DFT results

ScInCO (P6_3mc) by r2SCAN -> cell volume V 111.6 Å³, number of formula units Z 2, volume per atom 13.96 Å³
SnSTe (F-43m) by PBEsol -> cell volume V (48 atoms) 1376 Å³
Cd3Hg2ZnS6 (P3m1) by PBEsol -> cell volume V 288.3 Å³, number of atoms in the cell 12
InY3Al2N6 (P3m1) by PBE -> cell volume V (12 atoms) 184.9 Å³